## Hf2 Ir2 La1 (I4/mmm)
PBEsol with spin–orbit coupling results
superconducting energy gap: 0.11 meV
superconducting London penetration depth: 70 nm
coherence length: 430 nm
renormalized Sommerfeld coefficient γ$_{0}$(1 + λ$_{ep}$): 16 mJ/(K² mol of formula units)
electronic density of states N(E$_{F}$) for both spin directions: 0.91 per eV per atom
ħω_p: 3.4 eV

## Mg2 Tl1 (P$\bar{6}$2m)
DFT-r2SCAN results
superconducting energy gap: 0.12 meV
superconducting London penetration depth: 47 nm
coherence length: 980 nm
renormalized Sommerfeld coefficient γ$_{0}$(1 + λ$_{ep}$): 3.7 mJ/(K² mol of formula units)
electronic density of states N(E$_{F}$) for both spin directions: 0.34 per eV per atom
ħω_p: 5.2 eV

## MoAs$_{2}$ (molybdenum diarsenide) (C2/m)
DFT-r2SCAN results
superconducting energy gap: 0.10 meV
superconducting London penetration depth: 85 nm
coherence length: 580 nm
renormalized Sommerfeld coefficient γ$_{0}$(1 + λ$_{ep}$): 3.2 mJ/(K² mol of formula units)
electronic density of states N(E$_{F}$) for both spin directions: 0.31 per eV per atom
ħω_p: 2.8 eV

## Al1 Zn1 (R$\bar{3}$m)
DFT-r2SCAN results
superconducting energy gap: 0.074 meV
superconducting London penetration depth: 23 nm
coherence length: 2900 nm
renormalized Sommerfeld coefficient γ$_{0}$(1 + λ$_{ep}$): 2.0 mJ/(K² mol of formula units)
electronic density of states N(E$_{F}$) for both spin directions: 0.29 per eV per atom
ħω_p: 10.4 eV

## Mg6 N1 Si2 (Fm$\bar{3}$m)
DFT-r2SCAN results
superconducting energy gap: 0.14 meV
relative width of the superconducting gap distribution: 44 %
superconducting London penetration depth: 70 nm
coherence length: 450 nm
renormalized Sommerfeld coefficient γ$_{0}$(1 + λ$_{ep}$): 11 mJ/(K² mol of formula units)
electronic density of states N(E$_{F}$) for both spin directions: 0.36 per eV per atom

## Hf2 P1 Se2 (R$\bar{3}$m)
PBEsol with spin–orbit coupling results
superconducting energy gap: 0.030 meV
superconducting London penetration depth: 59 nm
coherence length: 3400 nm
renormalized Sommerfeld coefficient γ$_{0}$(1 + λ$_{ep}$): 4.3 mJ/(K² mol of formula units)
electronic density of states N(E$_{F}$) for both spin directions: 0.26 per eV per atom
ħω_p: 3.9 eV

## Al1 Hf3 N1 (Cmcm)
DFT-r2SCAN results
superconducting energy gap: 0.044 meV
superconducting London penetration depth: 59 nm
coherence length: 1600 nm
renormalized Sommerfeld coefficient γ$_{0}$(1 + λ$_{ep}$): 7.7 mJ/(K² mol of formula units)
electronic density of states N(E$_{F}$) for both spin directions: 0.47 per eV per atom
ħω_p: 3.9 eV